First-principles data

rhombohedral Sb (R-3m) (-0.5% biaxial strain in the (11-20) plane) was studied in LDA, where its lowest optical phonon at the zone centre (negative if imaginary) equals 98.36 cm⁻¹.
Within N12, ZrNbZn (I4mm) is found to have a lowest optical phonon at the zone centre (negative if imaginary) of 132.2 cm⁻¹.